Computed values

Sc4Ba3O9 (R-3m, no. 166), scandium self-interstitial
functional: DD-RSH-CAM
(+3/+2) triple donor level above the valence band: 4.95 eV
(+3/+2) triple donor level below the conduction band: 1.15 eV

GaIn2F5 (C2/c, no. 15), gallium self-interstitial
functional: DFT-HSE06
(+3/+1) transition level above the valence band: 0.76 eV
(+3/+1) transition level below the conduction band: 2.15 eV
(+1/0) donor level above the valence band: 2.01 eV
(+1/0) donor level below the conduction band: 0.90 eV
(0/-1) acceptor level above the valence band: 2.04 eV
(0/-1) acceptor level below the conduction band: 0.87 eV

AlInAg2Se4 (I-4, no. 82), silver vacancy, on the 2c site with fractional coordinates (0, 0.5, 0.25)
functional: DFT-HSE06
(0/-1) acceptor level above the valence band: 0.09 eV
(0/-1) acceptor level below the conduction band: 1.52 eV

Zn3MgSe4 (P-43m, no. 215), samarium atom occupying a zinc lattice site
functional: DFT-HSE06
remark: 4f levels left out
(+1/0) donor level above the valence band: 2.61 eV
(+1/0) donor level below the conduction band: 0.03 eV